Calculated properties

tetragonal MgCuAs (space group P4/nmm)
functional: r²SCAN
remark: may be too low, without LO-TO splitting
maximum phonon frequency: 293 1/cm